With rMS-RPBEl, we obtain for RhGaS (space group Pmn21) a unit cell volume of 97.23 Å³, a number of formula units Z of 2 and a volume per atom of 16.21 Å³.
With GGA-PBEsol, we obtain for Nb₂BP (space group P6₃/mmc, hexagonal) a unit cell volume of 110.7 Å³ and a number of atoms in the cell of 8.
Calculations on AlGaP₂ (space group P2₁/m, monoclinic) with GFN1-xTB (tight binding) yield a unit cell volume of 184.4 Å³ and a number of formula units Z of 2.
With rev-vdW-DF2, we obtain for Ta3S2 (space group I4/mmm) a unit cell volume of 170.6 Å³ and a number of atoms in the cell of 10.